Simulation summary

1. Mn<sub>2</sub>CrSi (space group Fm-3m): DFT-PBE density 7.21 g/cm³, energy above competing phases 9 meV/atom, cohesive energy 4.43 eV/atom, states at Fermi level 0.86 per eV per atom